First-principles data

- VRe2O9 (space group Cmc21, #36): r2SCAN+U+rVV10 bulk elastic modulus 37 GPa
- Sr4OCl6 (space group P63mc, #186): r2SCAN+rVV10 and r2SCAN ν of the strongest IR band 390 cm^-1, maximum IR mode intensity 732 km/mol, total infrared absorption intensity 2583 km/mol, frequency of the highest polar LO mode 425 cm^-1
- Na2MoO4 (space group Fd-3m, #227): r2SCAN+rVV10 E_f -2.3 eV/atom; vs expt.: formation enthalpy = -1466 kJ/mol (298 K)
- ordered Ta0.5Nb0.5Mo3 (space group P4/mmm, #123): r²SCAN average interband dielectric loss factor ε″ over the 800–2500 nm band 40
- ScAlN2 (space group P-4m2): TPSS calculated minimum direct energy gap 2.981 eV
- YTiO3Br (space group C2/m, #12): r²SCAN per-atom electron population of the occupied Y(4d) states 1.2, Y 4d-band center vs. VBM (occupied states) -2.41 eV, per-atom electron population of the occupied Ti(3d) states 1.9, Ti 3d-band center vs. VBM (occupied states) -3.09 eV, per-atom electron population of the occupied O(2p) states 4.9, O 2p-band center vs. VBM (occupied states) -2.20 eV
- brannerite-type MnV2O6 (space group C2/m): r2SCAN+U energy above the hull (EAH) 0.0 meV atom⁻¹, D_calc 4.13 g/cm³
- β-CdUO4: r2SCANh E_f -2.7 eV/atom
- AgGaSiSe4 (space group I-4), Ag on Ga's site: HSE (remark: further charges may be stable) transition level ε(-1/-2) measured from the VBM 1.11 eV, transition level ε(-1/-2) measured down from the CBM 1.53 eV
- Ag2InF5 (space group Cmcm, #63): r²SCAN electron mass parallel to the b-axis 0.48 mₑ, effective mass of electrons along the crystallographic a axis 0.50 mₑ, electron m* (∥ c) 0.63 mₑ
- Ti2PdZn3 (space group Fmmm, #69): r²SCAN per-atom electron population of the occupied Ti(3d) states 3.1, mean energy of the filled titanium 3d states measured from the Fermi level -1.70 eV, per-atom electron population of the occupied Pd(4d) states 9.4, mean energy of the filled palladium 4d states measured from the Fermi level -3.71 eV, per-atom electron population of the occupied Zn(3d) states 9.9, mean energy of the filled zinc 3d states measured from the Fermi level -7.55 eV
- CsRbSr2As2 (space group P4mm): LC-ωPBE calculated energy band gap 5.8 eV
- MgMnPt2 (space group I4/mmm, #139): r²SCAN size of the spin moment per manganese atom with spin-orbit interaction included 4.09 μB
- a-Hf0.8Al0.2O1.9/Ge: r2SCAN with hybrid band edges (remark: a learned potential made the glass; this method failed its lab check) conduction-band edge of the insulator above that of the semiconductor 2.818 eV, valence-band edge of the semiconductor above that of the insulator 2.953 eV
- Ca6Ni2Ag (space group Immm, #71), V_Ca^0, lattice site 8l, (x, y, z) = (0, 0.3, 0.22), calcium-rich environment: r²SCAN formation energy of the unrelaxed defect 1.55 eV
- Rb2BaHg2S4 (space group C2/m, #12): r2SCAN+rVV10 energy above the hull (EAH) 43 meV atom⁻¹, E_coh 3.11 eV/atom, D_calc 5.20 g/cm³, energy of formation including the spin-orbit interaction -1.148 eV/atom